Calculated properties

Within r²SCAN, Ta2Cr3Si (R-3m) is found to have a quadrupole coupling size (Cr) of 19.3 MHz, a highest NQR line (Cr) of 10.8 MHz, a field gradient Vzz (Si) of -3.74 ×10²¹ V/m² and a field gradient's asymmetry (Si) of 0.00.

Within r2SCAN+U, BaTi₈O₁₆ (P-1) is found to have a net moment of 0.00 μB/atom.

Within r²SCAN, CaCuZnAl₃ (P-6m2) is found to have a phonon-limited resistivity at 300 K of 11.7 μΩ cm.

PtFeNi4 (Pmmm) was studied in MS-PBEl, where its density of states within about 0.2 eV of the Fermi level equals 0.734 states/eV per atom, its spin polarisation near the Fermi level equals -53.30 % and its largest spin moment on one atom equals 2.981 μB.

Within r²SCAN, YRhGe (P-62m) is found to have a field gradient Vzz (Y) of -0.72 ×10²¹ V/m², a field gradient's asymmetry (Y) of 0.59, a field gradient Vzz (Rh) of 1.89 ×10²¹ V/m² and a field gradient's asymmetry (Rh) of 0.83.

Conduction-band electrons in GaTaF₆ (Fm-3m) was studied in HSE06+SOC (remark: The electrons are so heavy that they may hop rather than move in bands, which the calculation assumes), where its Seebeck coefficient at 900 K (doping 1e+18 per cm³) equals -831 μV/K, its Seebeck coefficient at 900 K (doping 1e+19 per cm³) equals -632 μV/K, its Seebeck coefficient at 900 K (doping 1e+20 per cm³) equals -433 μV/K and its Seebeck coefficient at 900 K (doping 1e+21 per cm³) equals -232 μV/K.

Within PET-OMat-S (machine-learned potential), Cr3N (P6322) (-3% biaxial strain in the (0001) plane) is found to have a lowest optical phonon at the zone centre (negative if imaginary) of 125.3 cm⁻¹.

Within r2SCAN+rVV10, C16H14O2 (P21212) is found to have a hole mass (along b) of 4.5 m_e, a hole mass (along c) of 6.8 m_e and a hole mass (along a) of 15 m_e.